Q: What does PBE give for tetragonal Fe2Co3Pt3 (P-4m2)?
A: The volume of the conventional unit cell is 104.9 Å³ and the number of atoms in the cell is 8.

Task: estimate the rigid-ion Morse (force field) result for β-distrontium silicate.
Answer: cell volume 409.9 Å³, number of formula units Z 4 and volume per atom 14.64 Å³

Q: What does r²SCAN+D3(BJ) give for monoclinic Sb3ScSe2S2Te2 (Cm)?
A: The unit-cell volume (Z = 2) is 544.7 Å³.

Task: estimate the r²SCAN+D3(BJ) result for M'-LuTaO4 (P2/c).
Answer: cell volume 141.0 Å³ and number of formula units Z 2

Task: estimate the optPBE-vdW result for tetragonal LaCrCl5F (I4mm).
Answer: cell volume V (Z = 2) 489.6 Å³

Task: estimate the optB86b-vdW result for monoclinic zirconium monosilicide (ZrSi) (P21/m).
Answer: volume of the conventional unit cell 70.21 Å³ and number of atoms in the cell 4

Q: What does r²SCAN give for monoclinic Pd4Al3Ga3 (P2/c)?
A: The unit cell volume is 320.2 Å³, the number of formula units Z is 2 and the volume per atom is 16.01 Å³.

Task: estimate the PBE result for triclinic Pb11Si (P1).
Answer: cell volume V (Z = 1) 369.9 Å³ and volume per atom 30.82 Å³

Task: estimate the PBEsol result for pyrite FeS2 (Pa-3).
Answer: unit-cell volume (Z = 4) 150.8 Å³

Task: estimate the r²SCAN+rVV10 result for NiRh2Sb3 (P-6m2).
Answer: volume of the unit cell (Z = 1) 121.4 Å³

Q: What does PBEsol+D3 give for monoclinic Mg3CdZn2O6 (Cm)?
A: The cell volume (24 atoms) is 300.4 Å³ and the volume per atom is 12.52 Å³.

Q: What does rigid-ion Morse (force field) give for orthorhombic zirconium titanate (ZrTiO4) (Cmmm)?
A: The unit cell volume (12 atoms) is 139.4 Å³.